Calculations on GaAlN2 [R3m] (+0.5% uniaxial strain along [1-100]) with DFT (PBEsol) yield a volume of 11 Å³/atom.